Simulation summary

| Formula | Space group | Functional | Remark | Total spin moment [μB/formula unit] |
|---|---|---|---|---|
| Y₃Ni₂MnAl₃ | #189 | PBEsol+SOC | another spin order may be lower | 2.99 |
| CrSn₂TaO₈ | #71 | HSEsol | another spin order may be lower | 3.0 |
| Ta7Co | I4/mmm | DFT (r2SCAN) | another spin order may be lower | 0.52 |
| tetragonal BiOBr | P4/nmm | DFT (r2SCAN) | - | 0.00 |
| Lu2ZrO5 | C2/c | DFT (r2SCAN) | - | 0.00 |
| Li₂TaNbSe₄ | #187 | r2SCAN+rVV10 | - | 0.00 |
| Sr₄MnOsO₈ | #65 | DFT (r2SCAN) | another spin order may be lower | 0.99 |
| Sr₂MnGaF₉ | #4 | DFT (r2SCAN) | another spin order may be lower | 4.99 |
| InVTe₃ | #15 | r2SCAN+rVV10 | the magnetic order is undecided | 2.01 |
| B2 CoFe | #221 | DFT-PBE | - | 4.50 |
| Cs24Cr7O25(SO3) | P1 | hybrid DFT (HSE06) | the magnetic order is undecided | 2.00 |
| HfCrCN | #156 | OFR2 | not the ground state | 1.06 |
| Cu₅S₄ | #156 | r2SCAN+rVV10 | - | 0.00 |
| LiGdH2O | Pnma | DFT (r2SCAN) | - | 0.00 |
| La2ScGa | I4/mmm | DFT (r2SCAN) | - | 0.83 |
| Ba2ZrReO6 | Fm-3m | PBE0 | - | 0.00 |